Simulation summary

* BaCdSn (P63mc, #186): DFT-PBEsol lowest optical phonon at the zone centre (negative if imaginary) 53.93 cm⁻¹
* niobium diphosphide (C2/m, #12), (001) in-plane biaxial strain of -1%: DFT-PBEsol lowest optical phonon at the zone centre (negative if imaginary) 167.6 cm⁻¹
* Cd2HgZnSe3S (Pmm2, #25), (001) in-plane biaxial strain of -1.2%: PET-MAD-S 1.6 (machine-learned potential) lowest optical phonon at the zone centre (negative if imaginary) 21.02 cm⁻¹
* W2B (I4/mcm), +4.5% uniaxial strain along [100]: DFT-r2SCAN lowest optical phonon at the zone centre (negative if imaginary) -92.03 cm⁻¹
* Cu2Al7 (P-31m, #162): PET-OMat-S (machine-learned potential) lowest optical phonon at the zone centre (negative if imaginary) 106.5 cm⁻¹
* InSbS3 (Cmc21), +1.2% uniaxial strain along [010]: rVV10 lowest optical phonon at the zone centre (negative if imaginary) 21.29 cm⁻¹
* V2Se (P4/nmm, #129): DFT (LDA) lowest optical phonon at the zone centre (negative if imaginary) 43.28 cm⁻¹
* Al6BSb7 (R3m, #160): DFT-PBEsol lowest optical phonon at the zone centre (negative if imaginary) 28.35 cm⁻¹
* Sn2GeSi5 (Cmm2): DFT-PBEsol lowest optical phonon at the zone centre (negative if imaginary) 61.31 cm⁻¹, mean lattice thermal conductivity at 300 K 29.50 W/(m K), mean lattice thermal conductivity at 300 K with a single isotope of each element 33.15 W/(m K)
* VNb2 (I4/mmm, #139): DFT (LDA) lowest optical phonon at the zone centre (negative if imaginary) 173.6 cm⁻¹
* Cu2In (Cmcm, #63), (001) in-plane biaxial strain of +1%: DFT-HSE06 lowest optical phonon at the zone centre (negative if imaginary) 69.63 cm⁻¹
* chalcopyrite-type zinc silicon diphosphide: DFT-PBEsol lowest optical phonon at the zone centre (negative if imaginary) 101.5 cm⁻¹, mean lattice thermal conductivity at 300 K 26.73 W/(m K), lattice thermal conductivity across the c axis at 300 K 25.97 W/(m K), lattice thermal conductivity along the c axis at 300 K 28.24 W/(m K), mean lattice thermal conductivity at 300 K with a single isotope of each element 27.68 W/(m K)
* WP2 (Cmc21), +2% biaxial strain in the (001) plane, other dimensions held: DFT-r2SCAN lowest optical phonon at the zone centre (negative if imaginary) 152.2 cm⁻¹
* MgCd2HgTe4 (P-42m, #111), at 1 gigapascals: DFT-PBEsol lowest optical phonon at the zone centre (negative if imaginary) 21.09 cm⁻¹
* MgGeTe2 (R-3m): PET-OMat-S (machine-learned potential) lowest optical phonon at the zone centre (negative if imaginary) 45.66 cm⁻¹
* ScHf3Zr2 (P-62m, #189): PET-OMat-S (machine-learned potential) lowest optical phonon at the zone centre (negative if imaginary) 93.58 cm⁻¹